Computed values

We ran r2SCAN with HSE06 band edges on Mg on the Ga site (Mg_Ga) in orthorhombic Sr2ScGaO5 [Ima2, orthorhombic] (remark: further charges may be stable) and found that its emission bandwidth at room temperature for electron capture by a center of charge 0 is 0.65 eV.